| Formula | Symmetry | Case | Theory | Remark | Result |
|---|---|---|---|---|---|
| K₂Se₃(100) [Cmc2₁]/ZnTiO₃(101̄4) [R3̄] stack | - | - | r2SCAN+rVV10 with HSE06 band edges | - | valence band discontinuity ΔEv (positive if higher in K₂Se₃) 2.23 eV; conduction band discontinuity ΔEc (positive if higher in K₂Se₃) -1.05 eV |
| Rb₂ScPuO₆ | Fm3̄m, No. 225 | - | DFT-r2SCAN | - | CBM effective mass 8.60 m0 |
| AgBeCl4 | I-4 | - | r2SCAN+rVV10 | - | CBM effective mass 5.10 m0 |
| BaLaO₂Cl | P4mm, No. 99 | - | r2SCAN+rVV10 | - | electric field gradient Vzz at Ba 7.29 ×10²¹ V/m²; EFG asymmetry parameter η at the Ba site 0.00; unsigned quadrupole coupling constant (QCC) of Ba 41.6 MHz; maximum barium nuclear quadrupole resonance (NQR) frequency 20.8 MHz; electric field gradient Vzz at La 19.2 ×10²¹ V/m²; EFG asymmetry parameter η at the La site 0.00 |
| Sr₂AuPaS₅ | Cmc2₁, No. 36 | - | r2SCAN+rVV10 | - | volume per atom 24.0 Å3/atom |
| CdGaSbTe | R3m, No. 160 | - | r2SCAN+rVV10 | - | electron DOS effective mass 0.036 m0; effective density of states at the conduction band edge at 300 K 1.7e+17 cm^-3; ΔE to next CB 1.33 eV; effective mass of a hole (m*h) 0.33 m0; valence-band density-of-states effective mass 0.83 m0; effective density of states at the valence band edge at 300 K 1.9e+19 cm^-3 |
| Nb₂Cr₃Mo | R3̄m, No. 166 | +0.5% equibiaxial strain in (0001) | DFT (LDA) | - | density of states N(E) averaged over approximately EF ± 0.2 eV 1.264 states/eV per atom |
| Zr₅Zn₄Al | P4/mmm, No. 123 | - | OFR2 | - | ΔEf -0.32 eV/atom |
| tetragonal La4310 | - | (001) facet, top layer O, then La, NiO₂ and LaO | DFT-r2SCAN | - | vacuum work function 3.13 eV |
| SrCaMnTiO₆ | Pma2, No. 28 | - | r2SCAN+U shifted to the HSE06 gap | - | long-wavelength refractive index 2.39; high-frequency dielectric constant 5.72; refractive index at 589 nm 2.61; optical anisotropy Δn in the long-wavelength limit 0.069; optical birefringence at 589 nm 0.168; photon energy hν at the 1 per micron onset of direct absorption 2.41 eV |
| LaMn4As12 | Im-3 | - | DFT-r2SCAN | - | unsigned quadrupole coupling constant (QCC) of Mn 8.85 MHz; maximum manganese nuclear quadrupole resonance (NQR) frequency 2.48 MHz; electric field gradient Vzz at As -13.9 ×10²¹ V/m²; EFG asymmetry parameter η at the As site 0.61; unsigned quadrupole coupling constant (QCC) of As 104 MHz; maximum arsenic nuclear quadrupole resonance (NQR) frequency 55.3 MHz |
| La₂Pd₂Cu | C2/m, No. 12 | - | DFT-r2SCAN | - | volume per atom 23.3 Å3/atom |
| BaLaAuSeS₂ | Cmcm, No. 63 | Mg dopant on a La site (Mg_La) | r2SCAN+rVV10 with HSE06 band edges | - | no. of unpaired e⁻ (charge +1) 0.00; no. of unpaired e⁻ (charge 0) 1; no. of unpaired e⁻ (charge -1) 0.00 |
| ZrScRu7 | Cm | - | DFT-r2SCAN | - | volume per atom 15.8 Å3/atom |
| C₁₀H₁₆O₁₀Zn | P1̄, No. 2 | holes | HSE06 + spin-orbit coupling | The holes are so heavy that they may hop rather than move in bands, which the calculation assumes | thermoelectric power at 900 K and a carrier density of 1e+18 cm⁻³ 740 μV/K; thermoelectric power at 900 K and a carrier density of 1e+19 cm⁻³ 542 μV/K; thermoelectric power at 900 K and a carrier density of 1e+20 cm⁻³ 342 μV/K; thermoelectric power at 900 K and a carrier density of 1e+21 cm⁻³ 135 μV/K |
| ErNiGe | Pnma, No. 62 | - | DFT-r2SCAN | - | CIELAB lightness L* 73; CIELAB red-green coordinate a* 2; CIELAB b* 5; C* (CIELAB color) 5 |
| Ir₃Zn₇ | C2/m, No. 12 | (100) facet, slab thickness = 6.7 Å | BEEF-vdW | - | density of states N(E) averaged over approximately EF ± 0.2 eV 0.391 states/eV per atom |
| RbLiSr₂Br₆ | R3, No. 146 | - | r2SCAN+rVV10 | - | energy separation between the two highest valence bands 0.00 eV |
| Sc₆GaSb₂ | P6̄2m, No. 189 | - | DFT-r2SCAN | - | net spin magnetisation including spin-orbit coupling 5.91 μB per formula unit |
| RuAuF₆ | R3̄, No. 148 | - | DFT-HSE06 | not the ground state; without LO-TO splitting | highest Γ-point phonon frequency 639 cm⁻¹ |
| defect chalcopyrite zinc aluminum telluride | - | In dopant on a Zn site (In_Zn) | r2SCAN+rVV10 with HSE06 band edges | further charges may be stable | E_ZPL (hole capture, initial charge -1) 1.82 eV; Franck–Condon relaxation energy on hole trapping by the -1 charge state 0.60 eV; average phonon energy for hole capture in charge state -1 13 meV; lower limit of the Huang-Rhys parameter for hole capture at q = -1 46.2; crossing-point barrier for nonradiative multiphonon hole capture by the center in charge state -1 0.62 eV; luminescence band maximum for radiative capture of a hole by the defect with charge -1 1.22 eV |
| K₄Ba₂SnP₄ | Cc, No. 9 | - | r2SCAN+rVV10 | - | formation energy relative to the convex hull 0.0 meV atom⁻¹; E_coh per atom 3.14 eV/atom; ρ 3.15 g/cm³; SOC-corrected formation energy -0.793 eV/atom |
| Sc8Ge3Te4S | R-3m | - | DFT-r2SCAN | - | stiffness coefficient c11 139 GPa; stiffness coefficient c12 38.0 GPa; stiffness coefficient c13 48.3 GPa; stiffness coefficient c33 128 GPa; stiffness coefficient c44 58.3 GPa; stiffness coefficient c14 -14.6 GPa |
| AlOCl/GeS vdW heterojunction | - | - | HSE06 with r2SCAN's spin-orbit shift | - | calculated energy gap of GeS 2.38 eV; calculated energy gap of AlOCl 7.51 eV |